Computed values

- GeSc2Se2Te2 (space group Imm2): PET-OMAD-S (machine-learned potential) volume of the conventional unit cell 356.1 Å³, number of atoms in the cell 14, volume per atom 25.44 Å³
- ZrTa4Mn5 intermetallic (space group P4/mmm): r2SCAN meta-GGA conventional cell volume 144.5 Å³, number of atoms in the cell 10, volume per atom 14.45 Å³
- HfCo3B2 (hafnium cobalt boride) (space group P6/mmm): DFT (PBE) unit cell volume (Z = 1) 61.28 Å³
- γ-MnO2 (space group C2/m): r2SCAN meta-GGA unit cell volume (Z = 6) 172.8 Å³, volume per atom 9.600 Å³
- BaMg2ZnIn (space group I4mm): r2SCAN meta-GGA volume of the conventional unit cell 280.1 Å³, number of atoms in the cell 10
- CsSrHTe (space group P-6m2): r2SCAN meta-GGA volume of the conventional unit cell (Z = 1) 139.2 Å³
- chalcopyrite Ga2PAs (space group I-42d): DFT-LDA cell volume (16 atoms) 338.5 Å³
- LaAuAl3 intermetallic (space group I4mm): r2SCAN meta-GGA conventional cell volume 208.4 Å³, number of formula units Z 2, volume per atom 20.84 Å³